First-principles data

IrBiO4 (space group C2/c) / r2SCAN / average phonon frequency: 338 cm-1 / Debye temp. (from avg. phonon frequency): 648 K / widest phononic band gap: 9 cm-1 / zero-point energy (ZPE): 62.9 meV atom⁻¹ / mass-specific isochoric heat capacity at 298 K: 0.251 kJ/(kg K)